monoclinic C1 Co1 Na1 O7 P1 (P2_1); r2SCAN+U; Curie–Weiss temperature: -15 K